First-principles data

Compound; Symmetry; Functional; Result
L12 ScPd3; Pm-3m; GGA-PBE; "cell volume 64.59 Å³; number of formula units Z 1; volume per atom 16.15 Å³"
Li₃MnS₆Y₂; P1̄; r²SCAN; "conventional cell volume 230.4 Å³; number of atoms in the cell 12"